{"compound": "titanium scandium nitride (Ti₂ScN)", "space_group": "R3̄m", "method": "N12", "unit cell volume (hexagonal axes, 12 atoms) [Å³]": 175.5, "volume per atom [Å³]": 14.62}
{"compound": "tantalum mercury gallium carbide (Ta₄Hg₂GaC₂)", "space_group": "P6₃/mmc", "method": "r²SCAN", "unit cell volume (Z = 2) [Å³]": 279.9}
{"compound": "F₄GaH₂K₃", "space_group": "C2/m", "method": "PBEsol", "unit cell volume [Å³]": 316.6, "number of formula units Z": 2}
{"compound": "titanium tantalum niobium nitride (TiTa₂Nb₃N₆)", "space_group": "P3m1", "method": "PBEsol", "unit cell volume (Z = 1) [Å³]": 125.7}
{"compound": "TiPt2Se6", "space_group": "P-3m1", "method": "GFN1-xTB (tight binding)", "unit cell volume [Å³]": 168.1, "number of atoms in the cell": 9}
{"compound": "Co2Si", "space_group": "Fm-3m", "method": "PBEsol", "unit cell volume [Å³]": 141.6, "number of atoms in the cell": 12, "volume per atom [Å³]": 11.80}
{"compound": "CaAu5", "space_group": "F-43m", "method": "MACE-MPA-0 (machine-learned potential)", "unit cell volume (24 atoms) [Å³]": 486.9}
{"compound": "intermetallic La₃Ag₃Bi₄", "space_group": "I4̄3d", "method": "r²SCAN", "unit cell volume (Z = 4) [Å³]": 1129, "volume per atom [Å³]": 28.22}